We ran r2SCAN with HSE06 band edges on fluorine replacing oxygen in AgMgAsO4 (I-4) (in equilibrium with the phases into which the crystal would decompose) and found that its energy of formation for net charge +1 with the electron chemical potential at the VBM is -0.05 eV and its energy of formation for net charge -1 with the electron chemical potential at the VBM is 4.28 eV. When the fluorine interstitial in a-Al–O (40 at.% Al and 60 at.% O) is calculated with HSE06 hybrid DFT (remark: this method missed its lab check; a learned potential made the glass), the spread (1σ) across sites of the vertical defect level above Ev for charge 0 to -1 is 0.58 eV. We ran HSE06 + SOC on electron transport in Zn2Al2S5 (P21) and found that its 300 K Seebeck coefficient when doped to 1e+18 carriers per cubic centimeter is -329 uV/K, its 300 K Seebeck coefficient when doped to 1e+19 carriers per cubic centimeter is -149 uV/K and its 300 K Seebeck coefficient when doped to 1e+20 carriers per cubic centimeter is -50 uV/K. When Li3NpV2Se6 (P-1) is calculated with r2SCAN meta-GGA, the vanadium electric field gradient (Vzz) is -4.24 ×10²¹ V/m², the EFG asymmetry parameter η at the V site is 0.70, the unsigned quadrupole coupling constant (QCC) of V is 5.33 MHz and the highest pure quadrupole resonance frequency of vanadium is 1.08 MHz.